amorphous (ZrO2)0.712(Al2O3)0.227(TiO2)0.061 by r²SCAN+rVV10 (remark: a learned potential made the glass) -> cv (harmonic, 500 K) 0.650 J g⁻¹ K⁻¹, cv (harmonic, 600 K) 0.675 J g⁻¹ K⁻¹